Ca₂AlTaO₆ in P4mm by DFT-r2SCAN => formation energy per atom -3.26 eV per atom